* NiAs-type PtBi: PBEsol volume of the unit cell (Z = 2) 90.53 Å³, volume per atom 22.63 Å³
* Ta2Nb3Au (space group Cmmm): MACE-MPA-0 (machine-learned potential) volume of the unit cell 217.3 Å³, number of atoms in the cell 12
* ordered Mg4.5Cd0.5In (space group P-3m1): r2SCAN volume of the unit cell 264.4 Å³, number of atoms in the cell 12, volume per atom 22.04 Å³
* NbTi2C3 (space group P-3m1): WC volume of the unit cell (6 atoms) 61.94 Å³
* AlTaSe4 (space group P-6m2): optB88-vdW volume of the unit cell 269.9 Å³, number of atoms in the cell 12, volume per atom 22.49 Å³
* Sr3SiO5 (space group P4/ncc): r2SCAN volume of the unit cell (Z = 4) 522.7 Å³
* BaSn3O6 (space group R3m): MACE-MPA-0 (machine-learned potential) volume of the unit cell (hexagonal axes) 464.6 Å³, number of atoms in the cell 30
* Cu2FeF6 (space group P-1): r2SCAN+U volume of the unit cell 253.6 Å³, number of formula units Z 2
* Ba7Ir(BO3)6 (space group R-3): r2SCAN volume of the unit cell (hexagonal axes, 96 atoms) 1409 Å³
* PtZn3 (space group I4/mmm): PBEsol volume of the unit cell (Z = 2) 110.0 Å³
* PbCdGeS4 (space group I-4): PBE volume of the unit cell 414.6 Å³, number of formula units Z 2
* HfTiSi (space group P-62m): rev-vdW-DF2 volume of the unit cell 154.3 Å³, number of atoms in the cell 9
* Rb2Au2SeTe (space group Amm2): PBEsol volume of the unit cell 417.3 Å³, number of formula units Z 2
* SnGe (space group P63/mmc): PBEsol volume of the unit cell 228.2 Å³, number of formula units Z 4, volume per atom 28.53 Å³
* Gd9BiO15 (space group P-1): r2SCAN volume of the unit cell (50 atoms) 751.5 Å³, volume per atom 15.03 Å³
* Sc4Nb2Ge3C3 (space group C2/c): r2SCAN volume of the unit cell (Z = 4) 752.2 Å³, volume per atom 15.67 Å³
* SrTiNi2 (space group P4/mmm): r2SCAN volume of the unit cell (Z = 1) 70.36 Å³
* KNbO2 (space group R-3m): r2SCAN volume of the unit cell (hexagonal axes, 24 atoms) 304.6 Å³, volume per atom 12.69 Å³
* B2 HfRu: PBE volume of the unit cell (2 atoms) 34.14 Å³, volume per atom 17.07 Å³
* Y2CuPd (space group Fm-3m): MS2 volume of the unit cell (Z = 4) 334.9 Å³, volume per atom 20.93 Å³
* K4AgTe3 (space group I4/mcm): r2SCAN+rVV10 volume of the unit cell (Z = 4) 1038 Å³
* Ga2SnBi2 (space group I4/mmm): PBEsol volume of the unit cell (Z = 2) 255.2 Å³
* In (space group P63/mmc): PBEsol volume of the unit cell (4 atoms) 102.5 Å³, volume per atom 25.62 Å³
* Ag4Al3GaS8 (space group C2): r2SCAN volume of the unit cell 679.8 Å³, number of atoms in the cell 32
* Pb2RuTaO6 (space group P4/mmm): PET-OMat-S (machine-learned potential) volume of the unit cell (Z = 1) 132.2 Å³
* CuPt-ordered GaAlAs2 (space group R3m): r2SCAN+rVV10 volume of the unit cell (hexagonal axes) 271.3 Å³, number of formula units Z 3
* SrBi2S4 (space group R-3m): r2SCAN volume of the unit cell (hexagonal axes, Z = 3) 576.0 Å³, volume per atom 27.43 Å³
* Hf3PbC2 (space group P63/mmc): PET-MAD-S 1.6 (machine-learned potential) volume of the unit cell (12 atoms) 192.0 Å³
* Na2TiTeO6 (space group R-3): PBEsol volume of the unit cell (hexagonal axes) 331.5 Å³, number of atoms in the cell 30
* GaAl3As4 (space group Amm2): PET-MAD-S 1.6 (machine-learned potential) volume of the unit cell 366.5 Å³, number of formula units Z 2
* double perovskite Ba2ErSbO6: r2SCAN0 volume of the unit cell 580.8 Å³, number of formula units Z 4, volume per atom 14.52 Å³
* BaSrRhGe (space group R3m): PBEsol volume of the unit cell (hexagonal axes, Z = 3) 407.0 Å³